Within PBEsol+DMFT at 600 K, paramagnetic, Ba2CoPtO6 (space group P-3m1) (double counting: following, kelvin: 600) is found to have a DMFT band gap in the paramagnetic phase of 0.3 eV, a largest PM-state long-lived site magnetic moment along one axis calculated with DMFT of 1.0 μB and a largest single-axis instantaneous local moment from dynamical mean-field theory of 1.55 μB.
Within HSE06, Cl3 Cs2 I3 Th1 (space group Pmn2_1) is found to have a calculated minimum vertical gap between the valence and conduction bands of 4.70 eV.